formula; symmetry; method; vibrational entropy (50 K) [J/(mol K)]; vibrational entropy (100 K) [J/(mol K)]; vibrational entropy (200 K) [J/(mol K)]; vibrational entropy (298 K) [J/(mol K)]; vibrational entropy (600 K) [J/(mol K)]; vibrational entropy (1000 K) [J/(mol K)]
Ba(OH)Br·2H2O; P4/nmm; r2SCAN+rVV10; 22; 63; 130; 181; 290; 387
Ca₄O₆Pd; R3̄c; DFT-r2SCAN; 9; 45; 140; 220; 390; 526